When TiYSbO6 (space group P312, No. 149) is calculated with r2SCAN+rVV10, the unit cell volume (Z = 1) is 111.7 Å³.
We ran PBEsol on GaKSe2 (space group I-42d, No. 122) and found that its cell volume (16 atoms) is 452.6 Å³.
We ran r2SCAN on BaBr2F8 (barium tetrafluorobromate) (space group I-4, No. 82) and found that its conventional cell volume (44 atoms) is 750.6 Å³.
We ran r2SCAN on Ta4V5 (space group I4/mmm) and found that its volume of the unit cell is 278.2 Å³ and its number of formula units Z is 2.
We ran HSE06 on Ba3Pd2P4 (space group C2/m) and found that its unit-cell volume is 428.3 Å³, its number of atoms in the cell is 18 and its volume per atom is 23.80 Å³.
We ran r2SCAN on LaY2TiO6 (space group P3m1) and found that its volume of the conventional unit cell (Z = 1) is 132.8 Å³.
When AlZn7Ba2 (space group P-4m2, No. 115) is calculated with PET-OMat-S (machine-learned potential), the cell volume V (10 atoms) is 228.3 Å³.
When Ga3Mn (space group Fmmm, No. 69) is calculated with SevenNet-0 (machine-learned potential), the unit cell volume (Z = 4) is 246.7 Å³ and the volume per atom is 15.42 Å³.
We ran PBEsol on In3KRb2Sb2 (space group R-3m, No. 166) and found that its unit cell volume (hexagonal axes) is 813.7 Å³ and its number of atoms in the cell is 24.
When gallium-II (space group I-43d, No. 220) is calculated with PBE, the volume of the unit cell (12 atoms) is 226.2 Å³ and the volume per atom is 18.85 Å³.
We ran r2SCAN on Rh2DySi2 (space group I4/mmm, No. 139) and found that its unit cell volume (Z = 2) is 161.7 Å³.
We ran PBE+D3 on Ga3LuO6 (space group Cm) and found that its volume of the unit cell (20 atoms) is 241.0 Å³.
We ran SOGGA on BaCuAg (space group Amm2) and found that its unit-cell volume is 153.8 Å³ and its number of formula units Z is 2.
We ran r2SCAN on SnZnAsP (space group I2_12_12_1, No. 24) and found that its conventional cell volume is 382.4 Å³ and its number of atoms in the cell is 16.
When AgCu5P2 (space group P4/mmm, No. 123) is calculated with r2SCAN+rVV10, the unit-cell volume (8 atoms) is 101.1 Å³.
We ran r2SCAN+U on Nb18OsTi5O36 (space group P3, No. 143) and found that its volume of the conventional unit cell (60 atoms) is 787.8 Å³ and its volume per atom is 13.13 Å³.